Computed values

the gadolinium palladium germanide GdPd2Ge2 (space group No. 139) was studied in r2SCAN, where its avg. Bader charge (Gd) equals 1.66 e, its avg. Bader charge (Pd) equals -0.61 e and its avg. Bader charge (Ge) equals -0.22 e.
Within r2SCAN, Fr2RbLaF6 (space group Fm-3m) is found to have a formation energy relative to the convex hull of 32 meV/atom, a volumetric mass density of 5.24 g/cm^3 and a formation energy per atom including spin-orbit coupling of -3.476 eV atom⁻¹.
Within HSE06, ordered SrS0.25Se0.75 (space group No. 166) is found to have a ΔEf of -2.3 eV atom⁻¹.
Within r2SCAN+rVV10, AgGeTeSe (space group No. 99) is found to have a centroid of the occupied Te 5s PDOS (EF = 0) of -11.48 eV, a number of electrons in occupied 5p states per Te atom of 4.1, a centroid of the occupied Te 5p PDOS (EF = 0) of -3.16 eV, a number of electrons in occupied 4p states per Se atom of 4.6 and a centroid of the occupied Se 4p PDOS (EF = 0) of -3.08 eV.
Within r2SCAN, ordered Ti3In0.75Ga0.25 (space group No. 123) is found to have an atomic volume of 18 A^3/atom.
Negative charge carriers (e⁻) in aluminum germanide Al6Ge5 (space group No. 167) was studied in r2SCAN + SOC (remark: The undoped crystal's own electrons and holes change the coefficient by 10 μV/K or more up to 10¹⁸ per cm³ at 600 K and up to 10¹⁹ at 900 K, and the second set's often at heavier doping and lower temperature too. Those values hang on the gap, and on giving electrons and holes the same relaxation time. r2SCAN usually makes a gap too narrow. HSE06 gives these bands a gap of 0.78 eV), where its maximum power factor per unit relaxation time (PF/τ) at room temperature equals 33 ×10¹⁰ W/(m K² s), its maximum power factor per unit relaxation time (PF/τ) at 600 K equals 78 ×10¹⁰ W/(m K² s) and its maximum power factor per unit relaxation time (PF/τ) at 900 K equals 110 ×10¹⁰ W/(m K² s).
A Va_O center in aluminum vanadium oxide AlVO4 (space group No. 82) (growth conditions most conducive to defect formation) was studied in r2SCAN with HSE06 band edges (remark: further charges may be stable), where its formation energy with the Fermi level at midgap equals 3.76 eV.
Within r2SCAN, the Ca-Pd compound CaPd4 (space group No. 87) is found to have a bulk modulus B0 of 118 GPa.